According to r2SCAN+rVV10, Mo3Li2Te4 (space group P-1) has a volume of 22.3 Å³/atom. At the r2SCAN+rVV10 level, Ia-3 Lu2O3(110) on F-43m BeSe(110) shows a work of separation of 1.92 J/m², a shortest distance across of 1.54 Å and an interface dipole of -3.00 eV. At the r2SCAN with HSE06 band edges level, P at the Si position in GeSi2O6 (space group C2/c) (at the chemical potential limit most favorable to the defect) shows a formation energy with Fermi level in mid gap of -0.02 eV. According to r²SCAN, RhThLiGe2 (space group I-4m2) has a states at Fermi level with spin-orbit coupling of 0.52 per eV per atom. According to r²SCAN, SrTa2O3(PO4)2 (space group R-3m) has an electron density of states mass of 1.0 m_e, an effective density of conduction states at 300 K of 2.7e+19 per cm³, a distance to the next conduction band of 0.19 eV, a hole mass of 2.5 m_e, a hole density of states mass of 8.1 m_e and an effective density of valence states at 300 K of 5.8e+20 per cm³. According to HSE06+SOC, AlSiP3 (space group Pnma) has a undoped Seebeck coefficient with scattering by density of states (600 K) of -497 μV/K and a undoped Seebeck coefficient with scattering by density of states (900 K) of -315 μV/K. At the r²SCAN level, Sn2MnY6 (space group P-62m) shows a states at Fermi level with spin-orbit coupling of 0.60 per eV per atom. At the r²SCAN level, In2Pd8Te (space group P4/mmm) shows an absorption of a small sphere in water (400 to 700 nm) of 18 μm²/μm³ and an absorption of a small sphere in water (700 to 1350 nm) of 2.9 μm²/μm³. According to r²SCAN, Ti5BBi3 (space group P6_3/mcm) has a field gradient Vzz (B) of 0.46 ×10²¹ V/m², a field gradient's asymmetry (B) of 0.00, a quadrupole coupling size (B) of 0.454 MHz, a highest NQR line (B) of 0.227 MHz, a field gradient Vzz (Bi) of -36.8 ×10²¹ V/m² and a field gradient's asymmetry (Bi) of 0.51. At the PET-OMat-S (machine-learned potential) level, AlInZnS4 (space group I-4) shows an energy of formation of -0.84 eV/atom. At the r2SCAN and r2SCAN+rVV10 level, ErSCl (space group Pmmn) shows a static permittivity of 10.1. At the TM level, PtPdFeMg (space group Pmm2) shows a net moment of 0.88 μB/atom. According to r²SCAN, CuCeSbH (space group P3m1) has a computed least direct gap of 0.79 eV. According to r2SCAN+rVV10, amorphous SrTiO3 (remark: a learned potential made the glass; this method failed its lab check; its conductivities tend to be low) has a Allen-Feldman thermal conductivity at 300 K of 0.710 W/(m K) and a thermal diffusivity at 300 K of 0.324 mm²/s. At the r2SCAN+U+rVV10 level, VNdO3 (space group Pnma) shows a bulk modulus of 193 GPa. At the r2SCAN+rVV10 level, Pu2AcK3S6 (space group C2/m) shows a net moment of 0.83 μB/atom. At the r2SCAN+U level, WPrBa2O6 (space group C2/m) (remark: 4f levels left out) shows a computed band gap of 1.03 eV. According to HSE, BaCuSe2O6 (space group P2_1/c) has an electronic permittivity of 3.27, a refractive index of 1.81, a birefringence of 0.045, a reflectance below the gap of 0.083 and an electronic polarisability of 16.1 Å³ per formula unit. According to DFT-LDA, the (010) facet of ZnCa5O6 (space group C2/m) (10.0 Å thin film) has a surface ionization energy of 3.83 eV. At the GGA-PBEsol level, Al4NbMg (space group F-43m) shows a lowest optical phonon at the zone centre (negative if imaginary) of 99.23 cm⁻¹. According to HSE, a vacancy–S defect pair (V(Ga)–S(As)) in CuAu-I ordered GaInAs2 (chemically ordered alloy) (remark: v_Ga can rearrange into a lower defect) has a binding energy (positive if they attract) (S_As(+1) + v_Ga(-2) → S_As–v_Ga(-1)) of 1.15 eV and a binding energy (positive if they attract) (S_As(+1) + v_Ga(-3) → S_As–v_Ga(-2)) of 1.34 eV. According to r2SCAN+rVV10, SrBi (space group P63/mmc) has a computed band gap with spin-orbit coupling of 0.00 eV. According to r2SCAN+rVV10, C6H8Ag5N3O11S2 (space group C2/m) has an electrons per atom (filled shells, N 2p) of 3.5, a band centre from the valence band top (filled shells, N 2p) of -6.74 eV, an electrons per atom (filled shells, H 1s) of 0.5, a band centre from the valence band top (filled shells, H 1s) of -7.18 eV, an electrons per atom (filled shells, S 3p) of 1.3 and a band centre from the valence band top (filled shells, S 3p) of -7.66 eV. At the r²SCAN level, BaGe6N8 (space group Imm2) (at 600 K) shows a lattice thermal conductivity of 5.1 W/(m K), an isotopically pure lattice thermal conductivity of 5.1 W/(m K), a lattice thermal conductivity in 100 nm grains of 3.6 W/(m K), a lattice thermal diffusivity of 1.9 mm²/s, an isochoric heat capacity of 2.68 MJ/(m³ K) and a heat capacity weighted anharmonic linewidth percent of frequency of 1.9.